crystal  symmetry  method  result
rhombohedral Bi₂Ag₃Cs₃  No. 166  r2SCAN+rVV10  cell volume (hexagonal axes, 24 atoms) 895.9 Å³
triclinic CrMnBa₂P₄O₁₄  No. 1  DFT-PBEsol  unit-cell volume 291.1 Å³; number of formula units Z 1
orthorhombic Cd₂Be₂SeTe₃  No. 38  DFT-PBEsol  volume of the unit cell (16 atoms) 418.9 Å³
tetragonal TiPbSr₂O₆  No. 123  MACE-MPA-0 (machine-learned potential)  unit cell volume (Z = 1) 139.3 Å³; volume per atom 13.93 Å³
cubic Sc₃HfN₄  No. 221  DFT-PBEsol  unit-cell volume 89.23 Å³; number of atoms in the cell 8; volume per atom 11.15 Å³
CsCl-type GaCo  -  HISS  cell volume V 22.39 Å³; number of formula units Z 1; volume per atom 11.19 Å³
BaSr3Cr4O12  P1  PBE+U  unit-cell volume 238.0 Å³; number of formula units Z 1
B20 CoGe  P213  DFT-r2SCAN  unit cell volume (8 atoms) 95.99 Å³